- inverse spinel MgGa₂O₄ in #74: r2SCAN+D3(BJ)-ATM unit cell volume 281.0 Å³, number of formula units Z 4
- Sr₂AuAs in #225: DFT (r2SCAN) unit cell volume (16 atoms) 440.3 Å³
- ordered Ga₀.₅Sc₀.₅N in #123: DFT (PBE) unit cell volume 43.09 Å³, number of atoms in the cell 4
- LiOH·H₂O in #12: HSE06+D3 unit cell volume 175.7 Å³, number of atoms in the cell 24, volume per atom 7.320 Å³
- Ti₃Ni₂In in #123: DFT (r2SCAN) unit cell volume 91.45 Å³, number of atoms in the cell 6
- ZrTiSi4 in F222: SCAN unit cell volume 367.3 Å³, number of formula units Z 4, volume per atom 15.31 Å³
- FeCo₂Ga₄ in #166: DFT (r2SCAN) unit cell volume (hexagonal axes) 275.7 Å³, number of formula units Z 3
- SrAl₂SnO₆ in #44: DFT (PBE) unit cell volume (20 atoms) 216.9 Å³
- RuO2 in Pa-3: revPBE unit cell volume (Z = 4) 118.1 Å³
- Ni(O₂)Cl in #2: r2SCAN+U+rVV10 unit cell volume (Z = 2) 113.8 Å³
- SrRhIrGe₂ in #119: hybrid DFT (HSE06) unit cell volume (Z = 2) 188.9 Å³
- Ti₃ZnO in #221: DFT (r2SCAN) unit cell volume 68.30 Å³, number of atoms in the cell 5, volume per atom 13.66 Å³
- CuBiW₂O₈ in #1: DFT (LDA) unit cell volume (Z = 1) 150.9 Å³
- C₄H₅GdN₂O₇S in #14: r2SCAN+rVV10 unit cell volume (Z = 4) 829.6 Å³
- La₆CuAuAl₆Si₄ in #189: DFT (r2SCAN) unit cell volume (18 atoms) 403.0 Å³
- Bi₂InS₄F in #12: DFT (r2SCAN) unit cell volume 374.4 Å³, number of formula units Z 2, volume per atom 23.40 Å³
- B₁₃P₂ in #166: MACE-MPA-0 (machine-learned potential) unit cell volume (hexagonal axes) 398.3 Å³, number of atoms in the cell 45, volume per atom 8.851 Å³
- GaSc4InN6 in C2/m: PET-OMAD-S (machine-learned potential) unit cell volume (24 atoms) 267.1 Å³
- RuNbN in #129: DFT (r2SCAN) unit cell volume (6 atoms) 76.21 Å³, volume per atom 12.70 Å³
- YNi₄Sn in #65: HSEsol unit cell volume 174.7 Å³, number of formula units Z 2, volume per atom 14.56 Å³
- Cu₃PSe₂S₂ in #31: DFT (r2SCAN) unit cell volume 299.2 Å³, number of atoms in the cell 16
- RbCrSe₂ in #160: hybrid DFT (HSE06) unit cell volume (hexagonal axes, 12 atoms) 321.5 Å³, volume per atom 26.79 Å³
- NbRu5C4 in P4/mmm: DFT (LDA) unit cell volume 105.0 Å³, number of atoms in the cell 10, volume per atom 10.50 Å³
- HfPt in #51: DFT (r2SCAN) unit cell volume (4 atoms) 72.54 Å³